formula	symmetry	functional	remark	result
K$_{2}$LaS$_{2}$	P$\bar{3}$m1	DFT-r2SCAN	-	total spin moment 0.00 μB per formula unit
Fe$_{2}$Pt$_{3}$Ni$_{3}$	P$\bar{4}$m2	DFT-PBE	another spin order may be lower	total magnetic moment 9.46 μB/formula unit
Fe2Co2PdPtMnNi	R3m	DFT-r2SCAN	another spin order may be lower	total magnetic moment per formula unit 14.96 μB
antiperovskite Co$_{3}$MgC	Pm$\bar{3}$m	DFT-HSE06	doubtful: the run may have ended in a false, metastable or unconverged electronic or spin state; other calculations of this phase find no net moment	net moment per formula unit 5.28 μB
NiIrCl$_{6}$	C2	DFT (LDA)	-	total spin moment 1.07 μB/formula unit
thorium diantimonide	P4/nmm	r2SCAN+rVV10	-	magnetic moment per formula unit 0.00 μB
In$_{3}$BrCl$_{2}$	Cm	DFT-r2SCAN	-	magnetic moment per formula unit 0.00 μB
Li$_{2}$V$_{3}$O$_{7}$	P1	r2SCAN+U	-	total magnetization per formula unit 3.0 μB
N$_{3}$S$_{4}$Br	P2$_{1}$/m	r2SCAN+rVV10	-	magnetic moment 0.00 μB per formula unit
ZrScFe$_{7}$	Cm	DFT-PBEsol	another spin order may be lower	net magnetic moment 12.93 μB/formula unit
MgHfN2	I41/amd	DFT-HSE06	-	total magnetic moment 0.00 μB per formula unit
RaSrPbF6	Imm2	DFT-HSE06	-	magnetic moment 0.00 μB per formula unit